crystal  symmetry  functional  result
SiC  P6_3/mmc  GFN1-xTB (tight binding)  conventional cell volume 61.87 Å³; number of formula units Z 2
TiHfO4  P-42_1m  GGA-PBEsol  volume of the unit cell 136.7 Å³; number of atoms in the cell 12
LiSbTeO6  R3  optB86b-vdW  cell volume V (hexagonal axes) 302.7 Å³; number of atoms in the cell 27
PbGe2Se3  P-3m1  GGA-PBEsol  unit cell volume 141.4 Å³; number of atoms in the cell 6
2H-Ge  -  GGA-PBEsol  conventional cell volume 92.53 Å³; number of atoms in the cell 4; volume per atom 23.13 Å³
Rh4Al2FeMnO12  P-6m2  r²SCAN+U  cell volume 205.6 Å³; number of formula units Z 1
Al2CoIr  P4/mmm  GGA-PBEsol  unit cell volume (4 atoms) 49.67 Å³
MgTe3  P-421m  GGA-PBEsol  volume of the unit cell (8 atoms) 262.0 Å³